Simulation summary

SCAN predicts that As4SeS3Br4 in Cm (remark: doubtful: it includes the strain energy of another functional's geometry) has an energy of mixing from AsSeBr and AsSBr in the P21/m structure of 6.006 meV/atom.